First-principles data

Fe4PtPd2Ni3 (P4mm) by MACE-MPA-0 (machine-learned potential) -> unit cell volume (Z = 1) 129.6 Å³, volume per atom 12.96 Å³
Ac2 Ce1 O6 Rb2 (C2/m) by r2SCAN -> cell volume V (Z = 2) 488.8 Å³, volume per atom 22.22 Å³
Ca2 Ga4 Sr1 (Immm) by MS-PBEl -> volume of the unit cell 377.7 Å³, number of formula units Z 2
Fe1 Hf1 Mn1 Rh1 (P-42m) by PBEsol -> unit cell volume (16 atoms) 225.0 Å³, volume per atom 14.06 Å³
PbNbO3 (Pm-3m) by PBE -> unit cell volume 67.71 Å³, number of atoms in the cell 5
N4 Nb7 Ta1 (P3m1) by PBEsol -> unit cell volume (12 atoms) 160.9 Å³
Ge2 Se2 Sn1 Te1 (P-3m1) by PBEsol -> cell volume V 146.8 Å³, number of atoms in the cell 6, volume per atom 24.47 Å³
Be1 Bi1 H1 Sr1 (R-3m) by r2SCAN -> volume of the conventional unit cell (hexagonal axes, 24 atoms) 501.8 Å³
Sn3Ge5 (P-43m) by LDA -> cell volume V 206.9 Å³, number of atoms in the cell 8, volume per atom 25.86 Å³
Cu2 Ga2 S5 Zn1 (Cm) by PBEsol -> volume of the conventional unit cell (20 atoms) 369.9 Å³, volume per atom 18.49 Å³
Y2BiO2 (I4/mmm) by r2SCAN -> volume of the unit cell (10 atoms) 201.9 Å³, volume per atom 20.19 Å³
arsenolite (arsenic trioxide) (Fd-3m) by r2SCAN -> unit cell volume 1412 Å³, number of formula units Z 8